Computed values

Within DFT-r2SCAN, monoclinic Ta2Ti2C3 (C2/m) is found to have an average bond length from Ta to its 4 closest atoms of 2.164 Å.